At the r2SCAN+rVV10 level, ZnBe3Te4 (P-43m, No. 215) shows a unit cell volume (Z = 1) of 190.5 Å³ and a volume per atom of 23.81 Å³.

According to DFT (LDA), MgZn5S5Se (Cm) has a unit cell volume of 474.3 Å³ and a number of formula units Z of 2.

At the DFT-r2SCAN level, Pb3CdS2Se2 (R3m, No. 160) shows a unit cell volume (hexagonal axes) of 631.3 Å³ and a number of formula units Z of 3.

At the DFT-r2SCAN level, TiSnS2 (R-3m, No. 166) shows a unit cell volume (hexagonal axes) of 254.5 Å³, a number of formula units Z of 3 and a volume per atom of 21.21 Å³.

According to DFT-r2SCAN, CeMn2Si2C (P4/mmm, No. 123) has a unit cell volume (6 atoms) of 85.20 Å³.

At the HSEsol level, Cs2Sn2O3 (Pnma, No. 62) shows a unit cell volume (28 atoms) of 752.4 Å³.

At the DFT-PBEsol level, ScTiBiAlO6 (R3, No. 146) shows a unit cell volume (hexagonal axes) of 340.2 Å³ and a number of atoms in the cell of 30.

According to DFT-r2SCAN, Ba2AgIn3Sn4 (P-4m2, No. 115) has a unit cell volume (10 atoms) of 303.6 Å³ and a volume per atom of 30.36 Å³.

According to WC, Zr2N2S (P-3m1) has a unit cell volume of 71.52 Å³ and a number of atoms in the cell of 5.

According to DFT-r2SCAN, Y3FePd2Al3 (P-62m, No. 189) has a unit cell volume of 176.6 Å³ and a number of formula units Z of 1.

At the DFT-r2SCAN level, Ba2MoO4 (I4/mmm, No. 139) shows a unit cell volume of 219.7 Å³ and a number of atoms in the cell of 14.

At the DFT-r2SCAN level, Fr2SnO3 (Cmcm) shows a unit cell volume (24 atoms) of 541.7 Å³.

At the SevenNet-l3i5 (machine-learned potential) level, Mg4AsI5 (P-62m, No. 189) shows a unit cell volume (Z = 1) of 359.0 Å³.

According to HSE06+D3, K4BeP2 (R-3m, No. 166) has a unit cell volume (hexagonal axes) of 628.3 Å³ and a number of formula units Z of 3.

At the DFT-PBEsol level, ZrAu2Ga (Fm-3m) shows a unit cell volume of 284.2 Å³, a number of formula units Z of 4 and a volume per atom of 17.76 Å³.

At the DFT-PBEsol level, Ca2Ag2Al (Immm, No. 71) shows a unit cell volume (Z = 2) of 233.0 Å³ and a volume per atom of 23.30 Å³.